DFT results

r2SCAN with spin–orbit coupling run on CaSiN2 (Cmce) finished: VB spin splitting = 0.00 meV, valence-band linear Rashba/Dresselhaus spin-splitting coefficient = 0.00 eV Å, spin splitting ΔCB = 0.00 meV, conduction band spin splitting parameter αc = 0.00 eV Å
r2SCAN with spin–orbit coupling run on B1 N3 Sr3 (P4/mmm) finished: VB spin splitting = 0.00 meV, valence-band linear Rashba/Dresselhaus spin-splitting coefficient = 0.00 eV Å, spin splitting ΔCB = 0.00 meV, conduction band spin splitting parameter αc = 0.00 eV Å
r2SCAN with spin–orbit coupling run on C₆H₃N₃O₂S (P2₁/c) finished: VB spin splitting = 0.00 meV, valence-band linear Rashba/Dresselhaus spin-splitting coefficient = 0.00 eV Å, spin splitting ΔCB = 0.00 meV, conduction band spin splitting parameter αc = 0.00 eV Å
r2SCAN with spin–orbit coupling run on Zn2VO4(OH) (Pnma) finished: VB spin splitting = 0.00 meV, valence-band linear Rashba/Dresselhaus spin-splitting coefficient = 0.00 eV Å, spin splitting ΔCB = 0.00 meV, conduction band spin splitting parameter αc = 0.00 eV Å
r2SCAN with spin–orbit coupling run on Au1 Fr1 Po1 (Pmma) finished: VB spin splitting = 0.00 meV, valence-band linear Rashba/Dresselhaus spin-splitting coefficient = 0.00 eV Å, spin splitting ΔCB = 0.00 meV, conduction band spin splitting parameter αc = 0.00 eV Å
r2SCAN with spin–orbit coupling run on C₂H₆SeSCl₂ (P2₁) finished: VB spin splitting = 9 meV, spin splitting ΔCB = 110 meV
r2SCAN with spin–orbit coupling run on Te4 Th1 Tl4 (C2/m) finished: VB spin splitting = 0.00 meV, valence-band linear Rashba/Dresselhaus spin-splitting coefficient = 0.00 eV Å, spin splitting ΔCB = 0.00 meV, conduction band spin splitting parameter αc = 0.00 eV Å
r2SCAN with spin–orbit coupling run on Cl1 O4 Y3 (Cmcm) finished: VB spin splitting = 0.00 meV, valence-band linear Rashba/Dresselhaus spin-splitting coefficient = 0.00 eV Å, spin splitting ΔCB = 0.00 meV, conduction band spin splitting parameter αc = 0.00 eV Å
r2SCAN with spin–orbit coupling run on O6 Pd1 Sr1 U1 (P3̄1c) finished: VB spin splitting = 0.00 meV, valence-band linear Rashba/Dresselhaus spin-splitting coefficient = 0.00 eV Å, spin splitting ΔCB = 0.00 meV, conduction band spin splitting parameter αc = 0.00 eV Å
r2SCAN with spin–orbit coupling run on C3 Ca3 Se1 (P3m1) finished: VB spin splitting = 0.00 meV, spin splitting ΔCB = 0.00 meV
r2SCAN with spin–orbit coupling run on Na3HfF7 (Cm) finished: VB spin splitting = 0.00 meV, spin splitting ΔCB = 0.00 meV
r2SCAN with spin–orbit coupling run on K3 La1 P2 S8 (P2₁/c) finished: VB spin splitting = 0.00 meV, valence-band linear Rashba/Dresselhaus spin-splitting coefficient = 0.00 eV Å, spin splitting ΔCB = 0.00 meV, conduction band spin splitting parameter αc = 0.00 eV Å
r2SCAN with spin–orbit coupling run on La4 N2 S2 Se1 (C2/m) finished: VB spin splitting = 0.00 meV, valence-band linear Rashba/Dresselhaus spin-splitting coefficient = 0.00 eV Å, spin splitting ΔCB = 0.00 meV, conduction band spin splitting parameter αc = 0.00 eV Å
r2SCAN with spin–orbit coupling run on H3 K3 Pd1 (P4₂/mnm) finished: VB spin splitting = 0.00 meV, valence-band linear Rashba/Dresselhaus spin-splitting coefficient = 0.00 eV Å, spin splitting ΔCB = 0.00 meV, conduction band spin splitting parameter αc = 0.00 eV Å
r2SCAN with spin–orbit coupling run on Ag1 Cu1 S2 Tl2 (Ibam) finished: VB spin splitting = 0.00 meV, valence-band linear Rashba/Dresselhaus spin-splitting coefficient = 0.00 eV Å, spin splitting ΔCB = 0.00 meV, conduction band spin splitting parameter αc = 0.00 eV Å
r2SCAN with spin–orbit coupling run on Cs2HAsO4·2H2O (P21/c) finished: VB spin splitting = 0.00 meV, valence-band linear Rashba/Dresselhaus spin-splitting coefficient = 0.00 eV Å, spin splitting ΔCB = 0.00 meV, conduction band spin splitting parameter αc = 0.00 eV Å
r2SCAN with spin–orbit coupling run on H1 La1 S1 (P6₃/mmc) finished: VB spin splitting = 0.00 meV, valence-band linear Rashba/Dresselhaus spin-splitting coefficient = 0.00 eV Å, spin splitting ΔCB = 0.00 meV, conduction band spin splitting parameter αc = 0.00 eV Å
r2SCAN with spin–orbit coupling run on Cs2ZnSnCl6 (Fm-3m) finished: VB spin splitting = 0.00 meV, valence-band linear Rashba/Dresselhaus spin-splitting coefficient = 0.00 eV Å, spin splitting ΔCB = 0.00 meV, conduction band spin splitting parameter αc = 0.00 eV Å
r2SCAN with spin–orbit coupling run on K3 Na2 O6 Re1 (C2/m) finished: VB spin splitting = 0.00 meV, valence-band linear Rashba/Dresselhaus spin-splitting coefficient = 0.00 eV Å, spin splitting ΔCB = 0.00 meV, conduction band spin splitting parameter αc = 0.00 eV Å
r2SCAN with spin–orbit coupling run on As1 Ca1 Na1 (F4̄3m) finished: VB spin splitting = 0.00 meV, spin splitting ΔCB = 0.00 meV
r2SCAN with spin–orbit coupling run on F8 Pb1 Sr3 (I4/mmm) finished: VB spin splitting = 0.00 meV, valence-band linear Rashba/Dresselhaus spin-splitting coefficient = 0.00 eV Å, spin splitting ΔCB = 0.00 meV, conduction band spin splitting parameter αc = 0.00 eV Å
r2SCAN with spin–orbit coupling run on K2 Np1 O5 Rb1 (Immm) finished: VB spin splitting = 0.00 meV, valence-band linear Rashba/Dresselhaus spin-splitting coefficient = 0.00 eV Å, spin splitting ΔCB = 0.00 meV, conduction band spin splitting parameter αc = 0.00 eV Å
r2SCAN with spin–orbit coupling run on C₈H₁₂Cl₂N₂O₂ (P1̄) finished: VB spin splitting = 0.00 meV, valence-band linear Rashba/Dresselhaus spin-splitting coefficient = 0.00 eV Å, spin splitting ΔCB = 0.00 meV, conduction band spin splitting parameter αc = 0.00 eV Å
r2SCAN with spin–orbit coupling run on Ba2 Cl1 Cs1 S4 Sn1 (I4/mcm) finished: VB spin splitting = 0.00 meV, valence-band linear Rashba/Dresselhaus spin-splitting coefficient = 0.00 eV Å, spin splitting ΔCB = 0.00 meV, conduction band spin splitting parameter αc = 0.00 eV Å